Computed values

Compound & Symmetry & Theory & Remark & Result \\
\hline
C10H13N3O & P-1, #2 & r2SCAN+rVV10 & - & volume of the conventional unit cell 461.2 Å³; number of atoms in the cell 54; volume per atom 8.540 Å³ \\
HfV2WO10 & P4, #75 & DFT-r2SCAN & doubtful: the cell's symmetry or starting geometry may have kept it from a lower structure & volume of the unit cell (Z = 1) 187.8 Å³; volume per atom 13.42 Å³ \\
HfTi3O8 & P2/m, #10 & DFT-PBE & - & conventional cell volume 134.7 Å³; number of formula units Z 1 \\
Si16BC14N & Pmm2 & DFT-r2SCAN & - & unit-cell volume 333.1 Å³; number of formula units Z 1; volume per atom 10.41 Å³ \\